## B5 N4 P1 (I-4m2, #119)
MACE-MPA-0 (machine-learned potential) results
remark: doubtful: it relaxed to a cell whose proportions differ from the given one's by over 8%
cell volume V (Z = 2): 138.8 Å³

## Se1 Sn2 Te3 (Pm, #6)
GGA-PBEsol results
cell volume V: 179.5 Å³
number of formula units Z: 1

## Ni2B (nickel boride) (I4/mcm, #140)
HSEsol results
volume of the conventional unit cell: 99.60 Å³
number of formula units Z: 4

## GaCl3 (gallium chloride) (C2/m, #12)
rev-vdW-DF2 results
cell volume V (16 atoms): 465.1 Å³
volume per atom: 29.07 Å³

## Ti-W compound TiW (Pm-3m, #221)
r2SCAN+SOC results
cell volume V (Z = 1): 31.57 Å³

## Ir-Pt-Zn-Al compound IrPt8Zn2Al (P4/mmm, #123)
r2SCAN meta-GGA results
unit cell volume (Z = 1): 176.2 Å³

## szomolnokite (FeSO4·H2O) (C2/c)
r2SCAN+U results
volume of the conventional unit cell (Z = 4): 367.6 Å³

## Zr-Cu-Ru-Rh compound Zr8CuRuRh2 (I4/mmm, #139)
vdW-DF3-opt2 results
unit cell volume: 453.9 Å³
number of atoms in the cell: 24
volume per atom: 18.91 Å³

## GaAl2As3 (gallium aluminum arsenide) (P3m1, #156)
r2SCAN+D3(BJ)-ATM results
volume of the conventional unit cell (Z = 1): 135.6 Å³

## orthorhombic SrPbO3 (Pnma)
DFT-LDA results
conventional cell volume (Z = 4): 291.0 Å³
volume per atom: 14.55 Å³

## Sr4AuCu3 (Pmm2)
MACE-MPA-0 (machine-learned potential) results
unit-cell volume: 233.6 Å³
number of formula units Z: 1

## Al4 N1 P2 Sb1 (P3m1, #156)
r2SCAN meta-GGA results
volume of the unit cell (Z = 1): 157.4 Å³